DFT results

- CsTaS3 in Cmc2_1, no. 36: GGA-PBE ρ 4.54 g/cm3, formation energy with respect to competing phases -31 meV/atom, atomization energy per atom 4.78 eV atom⁻¹
- LiAsF6 in R-3: r2SCAN meta-GGA ρ 3.53 g/cm3, formation energy with respect to competing phases -133 meV/atom, atomization energy per atom 3.80 eV atom⁻¹